Calculated properties

r²SCAN+rVV10 gives RbCaBrCl2 (space group P4/mmm) a hole eff. mass (ab plane) of 3.6 m₀ and a c-axis hole effective mass of 1.1 m₀.
r2SCAN gives LiMgScF6 (space group P42nm) a hole eff. mass (ab plane) of 3.5 m₀ and a c-axis hole effective mass of 4.2 m₀.
r2SCAN gives Zn2GaCr3Se8 (space group R-3m) a hole eff. mass (ab plane) of 0.89 m₀ and a c-axis hole effective mass of 1.9 m₀.
r2SCAN gives K4RhIr3S8 (space group R-3m) a hole eff. mass (ab plane) of 0.99 m₀ and a c-axis hole effective mass of 2.0 m₀.
r2SCAN gives Y4Cu6MnS10 (space group P-1) an effective hole mass 21° away from the [101] direction of 1.1 m₀, a hole effective mass m_h* at 18° from [010] of 3.0 m₀ and an effective hole mass 18° away from the [11−1] direction of 6.7 m₀.
r²SCAN+rVV10 predicts that K3Sm2DyS6 (space group C2/m) has a hole mass along the b-axis of 0.66 m₀, a m_h* along a of 0.66 m₀ and a hole effective mass perpendicular to the ab plane of 3.5 m₀.
r²SCAN+U gives RbVCl2F (space group P4/mmm) a hole eff. mass (ab plane) of 11 m₀ and a c-axis hole effective mass of 8.4 m₀.
r²SCAN+U predicts that CsMnTiOF5 (space group Imma) has a hole mass along the b-axis of 7.3 m₀ and a m_h* along a of 20 m₀.
r²SCAN+rVV10 gives Rb2PtAs2 (space group Cmcm) a c-axis hole effective mass of 0.23 m₀.
r²SCAN+rVV10 gives Tl2ThTe3 (space group C2/m) an effective hole mass 11° away from the [101] direction of 0.31 m₀, a hole mass along the b-axis of 0.41 m₀ and an effective hole mass 13° away from the [10−1] direction of 0.49 m₀.
r2SCAN predicts that Np2ClF5 (space group Immm) has a m_h* along a of 25 m₀.
r²SCAN+U predicts that Sr2Mn(OH)6 (space group P2_1/c) has a hole mass along the b-axis of 11 m₀ and a m_h* along a of 45 m₀.
r2SCAN gives AlP (space group P4_2/mnm) a hole eff. mass (ab plane) of 0.44 m₀ and a c-axis hole effective mass of 1.5 m₀.
r2SCAN gives NaTlTiO3 (space group C2/c) an effective hole mass 9° away from the [10−1] direction of 0.66 m₀ and an effective hole mass 6° away from the [101] direction of 0.84 m₀.
r²SCAN+rVV10 gives C16H14F3NO3 (space group P-1) an effective hole mass 3° away from the [110] direction of 27 m₀ and a hole band mass in a direction inclined at 22° to [100] of 35 m₀.
r2SCAN predicts that Cu2Nb8O21 (space group C2/m) has a hole band mass in a direction inclined at 4° to [100] of 4.4 m₀, a hole mass along the b-axis of 9.8 m₀ and a m_h* (4° from c*) of 21 m₀.
r2SCAN predicts that MgNbO3F (space group C2/m) has a hole band mass in a direction inclined at 2° to [100] of 6.8 m₀, a hole mass along the b-axis of 33 m₀ and a m_h* (2° from c*) of 45 m₀.
r²SCAN+rVV10 gives Ca3PBr3 (space group P2_1/m) a hole mass along the b-axis of 0.46 m₀, a m_h* along a of 4.1 m₀ and a hole effective mass perpendicular to the ab plane of 40 m₀.
r2SCAN gives Na2ZnPd2O6 (space group C2/m) an effective hole mass 17° away from the [10−1] direction of 2.4 m₀, a hole mass along the b-axis of 4.0 m₀ and an effective hole mass 12° away from the [101] direction of 14 m₀.
r²SCAN+U gives TlFeMo2O8 (space group Pnma) a c-axis hole effective mass of 2.7 m₀, a m_h* along a of 6.9 m₀ and a hole mass along the b-axis of 12 m₀.
r2SCAN gives AuSbO4 (space group C2/c) a hole mass along the b-axis of 5.6 m₀, an effective hole mass 21° away from the [101] direction of 7.7 m₀ and an effective hole mass 5° away from the [10−1] direction of 11 m₀.
r2SCAN gives Cs2TlMg2F7 (space group I4/mmm) a hole eff. mass (ab plane) of 1.3 m₀.
r2SCAN predicts that Sn3GeO8 (space group Immm) has a hole mass along the b-axis of 1.4 m₀, a c-axis hole effective mass of 1.4 m₀ and a m_h* along a of 2.0 m₀.
r²SCAN+U gives CoCr3P6Te2O24 (space group P1) an effective hole mass 5° away from the [10−1] direction of 14 m₀.
r²SCAN+rVV10 predicts that Gd4Te3Se4 (space group C2/m) has a hole mass along the b-axis of 0.55 m₀, an effective hole mass 10° away from the [101] direction of 0.95 m₀ and an effective hole mass 11° away from the [10−1] direction of 1.4 m₀.
r²SCAN+rVV10 predicts that Rb4Ag2SbAs (space group Amm2) has a c-axis hole effective mass of 2.2 m₀, a m_h* along a of 3.5 m₀ and a hole mass along the b-axis of 8.7 m₀.
r²SCAN+rVV10 gives C16H12CdO5 (space group P2/c) a c-axis hole effective mass of 1.4 m₀, a hole mass along the b-axis of 3.6 m₀ and a m_h* along a of 31 m₀.
r2SCAN gives La4Ge3S12 (space group R3c) a hole eff. mass (ab plane) of 1.6 m₀ and a c-axis hole effective mass of 2.5 m₀.
r2SCAN predicts that HfNbO4 (space group Cmmm) has a c-axis hole effective mass of 0.68 m₀, a hole mass along the b-axis of 6.5 m₀ and a m_h* along a of 13 m₀.
r2SCAN gives SrNb8O14 (space group Pbam) a hole mass along the b-axis of 2.7 m₀, a m_h* along a of 6.1 m₀ and a c-axis hole effective mass of 6.6 m₀.
r2SCAN predicts that K3Pb2PaO6 (space group P-3m1) has a hole eff. mass (ab plane) of 2.3 m₀ and a c-axis hole effective mass of 1.5 m₀.
r²SCAN+rVV10 predicts that CsSm2Ag3Te5 (space group Cmcm) has a m_h* along a of 0.18 m₀, a c-axis hole effective mass of 0.61 m₀ and a hole mass along the b-axis of 1.4 m₀.